DFT results

We ran r²SCAN+rVV10 on a film of Pnnm CrB₄(100) on P3̄m1 Nd₂O₂Se(011̄1) (remark: this method failed a lab check: work of separation) and found that its work per unit area to separate the interface into two free surfaces is 1.83 J/m^2.
We ran r²SCAN+rVV10 on a film of P2₁/c ZrO₂(110) on I4₁/amd NbBO₄(110) and found that its work per unit area to separate the interface into two free surfaces is 1.18 J/m^2, its shortest film–substrate distance is 1.77 Å and its interface dipole is -0.894 eV.
We ran r²SCAN+rVV10 on I41/amd GdVO4(110) on P63mc GaN(10-10) and found that its work per unit area to separate the interface into two free surfaces is 1.22 J/m^2, its shortest film–substrate distance is 1.89 Å and its interface dipole is -0.43 eV.
We ran r²SCAN+rVV10 on Pm-3m SrMg(100) on Pm-3m Ti3AlC(100) and found that its work per unit area to separate the interface into two free surfaces is 1.99 J/m^2, its shortest film–substrate distance is 2.12 Å and its interfacial contact potential is -0.929 eV.